Simulation summary

AMSET (on r²SCAN's bands) gives ZnCN2 (R-3m) an electron mobility in the photodiode of 19.0 cm²/(V s) and a hole mobility in the photodiode of 11.1 cm²/(V s).
r2SCAN predicts that Y2Pt2Sn (C2/c) has a formation energy per atom of -1.2 eV atom⁻¹.